GaRb4I5 [I4] by PBEsol => unit cell volume 912.9 Å³, number of formula units Z 2
Ga4AlAs5 [R3m] by PBE => unit cell volume (hexagonal axes) 711.8 Å³, number of formula units Z 3, volume per atom 23.73 Å³
Y2Po3O9 [C2] by r2SCAN => unit cell volume 410.5 Å³, number of atoms in the cell 28, volume per atom 14.66 Å³
zinc blende GaP [F-43m] by GFN1-xTB (tight binding) => unit cell volume 180.2 Å³, number of formula units Z 4
Pt3Zn2O8 [P6_3mc] by r2SCAN => unit cell volume (Z = 2) 294.1 Å³
C3Ge3Si2 [Pmm2] by PBEsol => unit cell volume 111.3 Å³, number of atoms in the cell 8
ordered CdTe0.75S0.25 [P-43m] by PBE => unit cell volume (8 atoms) 271.7 Å³, volume per atom 33.96 Å³
Cu2ClBr [Pmc2_1] by SevenNet-0 (machine-learned potential) => cell volume 171.1 Å³, number of formula units Z 2
TlKGeSe2S [C2/m] by r2SCAN+rVV10 => unit cell volume (24 atoms) 695.3 Å³
MnPt2Fe [C2/m] by PBEsol => volume of the unit cell (8 atoms) 109.7 Å³
SnHgSeTe [Ima2] by LDA => cell volume 423.2 Å³, number of atoms in the cell 16, volume per atom 26.45 Å³
C8H10MnN12 [P-1] by r2SCAN+rVV10 => unit-cell volume (Z = 1) 309.4 Å³